Calculated properties

MgRu2Al2 in P4/mbm | r²SCAN | spectral extent of optical hyperbolicity: 0.00 eV | average interband ε₂ between 800 and 2500 nm: 37
monoclinic SrGa₄O₇(100)/cubic CrN(100) junction | r²SCAN+rVV10 | work per unit area to separate the interface into two free surfaces: 2.33 J m⁻² | shortest interatomic distance across the interface: 2.00 Å | interface dipole barrier: 0.21 eV
α-tungstia in No. 129, +4.5% [001]/[110] shear strain | vdW-DF3-opt1 | frequency of the lowest Γ-point optical mode (negative values denote imaginary frequencies): -161.2 cm^-1
PdYb in No. 62 | r²SCAN | ytterbium 5d density of states at the Fermi energy per eV per ytterbium atom: 0.30 | ytterbium 4f density of states at the Fermi energy per eV per ytterbium atom: 3.64 | palladium 4d density of states at the Fermi energy per eV per palladium atom: 0.11
Bi3RuO7 in C2221 | time-dependent r²SCAN | position of the main maximum of −Im(1/ε) in TD-DFT: 20.5 eV
Bi₂Se₂S in No. 160, F_S | DD-RSH-CAM | E(1+/0) - E_VBM: 1.03 eV | E_CBM - E(1+/0): 0.00 eV
FeRhSe4 in P21/c | HSE | computed band gap: 0.00 eV
TiBi in P4/nmm | r²SCAN+rVV10 | density of states at the Fermi energy: 0.67 per eV per atom
UNi4Sn in F-43m | r²SCAN | B0: 159 GPa
NiV₇ in No. 139 | r²SCAN | B0: 194 GPa
Pt₂CuCa₇O₁₂ in No. 5 | r²SCAN | elastic constant C44: 46.3 GPa | elastic constant C55: 65.9 GPa | elastic constant C66: 62.3 GPa | elastic constant C15: 27.4 GPa | elastic constant C25: -2.7 GPa | elastic constant C35: 9.1 GPa
ZrBa₃O₅ in No. 194 | r²SCAN | formation energy per atom: -2.94 eV/atom